We ran r²SCAN on Pt2Cu3 [P-3m1] and found that its volume of the unit cell (5 atoms) is 75.18 Å³ and its volume per atom is 15.04 Å³.
We ran r2SCAN+rVV10 on Na9Ti3AlAs8 [P1] and found that its volume of the unit cell is 510.7 Å³ and its number of atoms in the cell is 21.
We ran HISS on MgBeSi2As4 [I-4] and found that its volume of the unit cell (Z = 2) is 334.0 Å³ and its volume per atom is 20.88 Å³.
When RbH2PO4 [I-42d] is calculated with r²SCAN, the volume of the unit cell is 416.3 Å³ and the number of atoms in the cell is 32.
When MgIn10Se10S6 [R3m] is calculated with r2SCAN+rVV10, the volume of the unit cell (hexagonal axes, 81 atoms) is 2070 Å³.
We ran r²SCAN on RhPt2Al2 [I4/mmm] and found that its volume of the unit cell (Z = 2) is 140.7 Å³ and its volume per atom is 14.07 Å³.
When Cs2PbClI3Br2 [Fmm2] is calculated with r²SCAN, the volume of the unit cell (Z = 4) is 1515 Å³ and the volume per atom is 42.08 Å³.
When Au6In4SnBi [C2/m] is calculated with PBE, the volume of the unit cell is 563.1 Å³ and the number of atoms in the cell is 24.
When Ga2Sc3N5 [R3m] is calculated with rMS-RPBEl, the volume of the unit cell (hexagonal axes) is 409.0 Å³, the number of formula units Z is 3 and the volume per atom is 13.63 Å³.
When Ca4SnAs [P4/mmm] is calculated with PET-OMat-S (machine-learned potential), the volume of the unit cell (Z = 1) is 194.4 Å³ and the volume per atom is 32.40 Å³.
When Cu3AsSe2S2 [Cmm2] is calculated with r2SCAN+D4, the volume of the unit cell is 311.8 Å³, the number of atoms in the cell is 16 and the volume per atom is 19.49 Å³.
We ran r2SCAN+rVV10 on KLi9Ba17Sc9Ge12Si6 [Pmm2] and found that its volume of the unit cell is 1508 Å³ and its number of formula units Z is 1.